{"compound": "orthorhombic SrHfO3", "space_group": "Pnma, no. 62", "method": "DFT-r2SCAN", "C44 [GPa]": 94.0, "C55 [GPa]": 101, "C66 [GPa]": 99.6}
{"compound": "Y3IrSi3", "space_group": "C2/m, no. 12", "method": "DFT-r2SCAN", "C11 [GPa]": 197, "C12 [GPa]": 71.4, "C13 [GPa]": 41.5, "C22 [GPa]": 208, "C23 [GPa]": 66.8, "C33 [GPa]": 214}
{"compound": "HfTiP", "space_group": "P-62m, no. 189", "method": "DFT-r2SCAN", "C11 [GPa]": 294, "C12 [GPa]": 104, "C13 [GPa]": 110, "C33 [GPa]": 289, "C44 [GPa]": 123}
{"compound": "SrFe(SeO4)2", "space_group": "P-1", "method": "r2SCAN+U", "C11 [GPa]": 119, "C12 [GPa]": 48.9, "C13 [GPa]": 37.4, "C22 [GPa]": 111, "C23 [GPa]": 38.0, "C33 [GPa]": 72.8}
{"compound": "In2AlCrSe6", "space_group": "C2/c, no. 15", "method": "DFT-r2SCAN", "C44 [GPa]": 38.4, "C55 [GPa]": 25.5, "C66 [GPa]": 17.1, "C15 [GPa]": 1.6, "C25 [GPa]": 11.3, "C35 [GPa]": -10.5}
{"compound": "PtSi", "space_group": "P6_3/mmc, no. 194", "method": "DFT-r2SCAN", "C11 [GPa]": 253, "C12 [GPa]": 187, "C13 [GPa]": 112, "C33 [GPa]": 472, "C44 [GPa]": 73.5}
{"compound": "MgMnVS4", "space_group": "Imm2", "method": "DFT-r2SCAN", "C11 [GPa]": 127, "C12 [GPa]": 41.4, "C13 [GPa]": 65.4, "C22 [GPa]": 128, "C23 [GPa]": 72.7, "C33 [GPa]": 93.5}
{"compound": "V2Fe3Ru3", "space_group": "R3m", "method": "DFT-r2SCAN", "C11 [GPa]": 384, "C12 [GPa]": 152, "C13 [GPa]": 149, "C33 [GPa]": 387, "C44 [GPa]": 109, "C14 [GPa]": -5.4}
{"compound": "Y4CN", "space_group": "Imma, no. 74", "method": "DFT-r2SCAN", "C44 [GPa]": 63.3, "C55 [GPa]": 60.8, "C66 [GPa]": 29.8}
{"compound": "Sr2PbGe2", "space_group": "Cmmm", "method": "DFT-r2SCAN", "C44 [GPa]": 17.6, "C55 [GPa]": 33.7, "C66 [GPa]": 15.9}
{"compound": "AgMnO2", "space_group": "Cmcm", "method": "r2SCAN+U", "C44 [GPa]": 7.5, "C55 [GPa]": 14.9, "C66 [GPa]": 45.0}
{"compound": "YCoB4", "space_group": "Pbam, no. 55", "method": "DFT-r2SCAN", "C44 [GPa]": 148, "C55 [GPa]": 155, "C66 [GPa]": 228}
{"compound": "C14H28CoN2O16P4", "space_group": "P-1, no. 2", "method": "r2SCAN+rVV10", "C45 [GPa]": -0.4, "C46 [GPa]": 0.3, "C56 [GPa]": -1.0}
{"compound": "ZnGaAlTeSe3", "space_group": "P1, no. 1", "method": "r2SCAN+rVV10", "C45 [GPa]": -0.8, "C46 [GPa]": 0.3, "C56 [GPa]": 1.1}
{"compound": "Ca3Ni2O7", "space_group": "Cmc2_1, no. 36", "method": "r2SCAN+U", "C11 [GPa]": 253, "C12 [GPa]": 120, "C13 [GPa]": 86.8, "C22 [GPa]": 166, "C23 [GPa]": 84.6, "C33 [GPa]": 171}
{"compound": "Sr3Ru2O9", "space_group": "P-1, no. 2", "method": "DFT-r2SCAN", "C45 [GPa]": -4.6, "C46 [GPa]": 2.1, "C56 [GPa]": -5.5}
{"compound": "CaIr2Zn2B", "space_group": "P4/mmm, no. 123", "method": "DFT-r2SCAN", "C11 [GPa]": 368, "C12 [GPa]": 80.4, "C13 [GPa]": 58.2, "C33 [GPa]": 207, "C44 [GPa]": 49.9, "C66 [GPa]": 88.9}
{"compound": "Ti8GaC4", "space_group": "I4/m", "method": "DFT-r2SCAN", "C16 [GPa]": 32.7}
{"compound": "BaLa2Ti3O10", "space_group": "Cmcm, no. 63", "method": "DFT-r2SCAN", "C11 [GPa]": 277, "C12 [GPa]": 102, "C13 [GPa]": 93.7, "C22 [GPa]": 149, "C23 [GPa]": 96.7, "C33 [GPa]": 300}
{"compound": "C18H26CuN4O4", "space_group": "P-1", "method": "r2SCAN+rVV10", "C24 [GPa]": -1.5, "C25 [GPa]": -4.2, "C26 [GPa]": 3.7, "C34 [GPa]": -2.8, "C35 [GPa]": 0.4, "C36 [GPa]": -2.0}
{"compound": "CuTaSe3", "space_group": "Pnma, no. 62", "method": "DFT-r2SCAN", "C11 [GPa]": 65.3, "C12 [GPa]": 29.2, "C13 [GPa]": 32.0, "C22 [GPa]": 128, "C23 [GPa]": 18.3, "C33 [GPa]": 60.1}
{"compound": "HfMnAu4", "space_group": "P4/mmm, no. 123", "method": "DFT-r2SCAN", "C11 [GPa]": 171, "C12 [GPa]": 145, "C13 [GPa]": 119, "C33 [GPa]": 240, "C44 [GPa]": 55.1, "C66 [GPa]": 95.9}
{"compound": "HoRh2", "space_group": "Fd-3m, no. 227", "method": "DFT-r2SCAN", "C11 [GPa]": 237, "C12 [GPa]": 140, "C44 [GPa]": 84.4}
{"compound": "Eu2MgH6", "space_group": "P-3m1, no. 164", "method": "DFT-r2SCAN", "C11 [GPa]": 108, "C12 [GPa]": 18.1, "C13 [GPa]": 28.0, "C33 [GPa]": 105, "C44 [GPa]": 45.5, "C14 [GPa]": -7.4}
{"compound": "ordered Hf1.5Ti0.5Cu", "space_group": "P4mm, no. 99", "method": "DFT-r2SCAN", "C11 [GPa]": 211, "C12 [GPa]": 75.2, "C13 [GPa]": 99.6, "C33 [GPa]": 176, "C44 [GPa]": 71.7, "C66 [GPa]": 51.0}
{"compound": "Y2Ag3ScTe6", "space_group": "C2/m, no. 12", "method": "r2SCAN+rVV10", "C11 [GPa]": 53.5, "C12 [GPa]": 40.6, "C13 [GPa]": 50.5, "C22 [GPa]": 89.0, "C23 [GPa]": 37.1, "C33 [GPa]": 73.9}
{"compound": "WFe4Al", "space_group": "F-43m, no. 216", "method": "DFT-r2SCAN", "C11 [GPa]": 282, "C12 [GPa]": 120, "C44 [GPa]": 121}
{"compound": "PtTe", "space_group": "R-3m, no. 166", "method": "r2SCAN+rVV10", "C11 [GPa]": 109, "C12 [GPa]": 60.0, "C13 [GPa]": 32.5, "C33 [GPa]": 54.2, "C44 [GPa]": 1.5, "C14 [GPa]": -2.5}
{"compound": "FeCoSn2", "space_group": "P2/m, no. 10", "method": "DFT-r2SCAN", "C11 [GPa]": 212, "C12 [GPa]": 48.7, "C13 [GPa]": 73.2, "C22 [GPa]": 212, "C23 [GPa]": 53.3, "C33 [GPa]": 187}
{"compound": "BaMg2Ag3", "space_group": "Cmcm", "method": "DFT-r2SCAN", "C11 [GPa]": 61.8, "C12 [GPa]": 31.8, "C13 [GPa]": 26.9, "C22 [GPa]": 50.8, "C23 [GPa]": 31.6, "C33 [GPa]": 62.1}
{"compound": "Sr2CoZnN", "space_group": "P4/mmm", "method": "DFT-r2SCAN", "C11 [GPa]": 109, "C12 [GPa]": 16.2, "C13 [GPa]": 21.4, "C33 [GPa]": 219, "C44 [GPa]": 29.1, "C66 [GPa]": 13.0}
{"compound": "Hf4InSn", "space_group": "Cmmm", "method": "DFT-r2SCAN", "remark": "elastically unstable", "C44 [GPa]": 99.9, "C55 [GPa]": -17.2, "C66 [GPa]": 98.8}